When Y2GeTaN5 (Cmc2_1) is calculated with HSE06, the calculated lowest direct bandgap is 1.44 eV, the calculated electronic band gap E_g with SOC included is 1.14 eV and the calculated direct gap E_g,dir with spin-orbit coupling included is 1.43 eV.
When FePt8Zn2 (C2/m) is calculated with r2SCAN, the n(Fe 3d) per atom summed over filled states is 6.4, the mean energy of the filled iron 3d states measured from the Fermi level is -3.93 eV, the n(Pt 5d) per atom summed over filled states is 9.1, the mean energy of the filled platinum 5d states measured from the Fermi level is -3.44 eV, the n(Zn 3d) per atom summed over filled states is 10 and the mean energy of the filled zinc 3d states measured from the Fermi level is -7.35 eV.
When Mn4NiIn5 (P4/mmm) is calculated with PET-OMat-S (machine-learned potential), the bulk modulus K is 68 GPa.
We ran PBEsol on roaldite (Fe4N) and found that its spin moment of iron is 2.88 Bohr magnetons. As measured, it has an ordered moment of 3 μB (for Fe, corner site).